| Crystal | Space group | Theory | Result |
|---|---|---|---|
| Pa2OsAs | R-3m, no. 166 | PBEsol, quasi-harmonic to first order, at constant pressure | constant-pressure heat capacity at 300 K calculated with PBEsol 101.2 J/(mol K) |
| Rh2CdIn | Fm-3m, no. 225 | PBEsol, harmonic | ratio of upper to lower edge frequency of the lowest phonon band gap (PBEsol, 1 if no gap) 1; phonon zero-point energy (ZPE) with the PBEsol functional 27.1 meV/atom; PBEsol vibrational entropy S_vib at 298 K 142.8 J/(mol K) |